[r²SCAN] Tb3NiGe2 [Pnma]: elastic tensor component C11 = 151 GPa, elastic tensor component C12 = 55.7 GPa, elastic tensor component C13 = 52.0 GPa, elastic tensor component C22 = 144 GPa, elastic tensor component C23 = 63.8 GPa, elastic tensor component C33 = 104 GPa
[r²SCAN with HSE06 band edges] thortveitite (scandium pyrosilicate), Zr-on-Sc substitution (remark: further charges may be stable): (+/0) donor level above the valence band = 5.32 eV, (+/0) donor level below the conduction band = 1.07 eV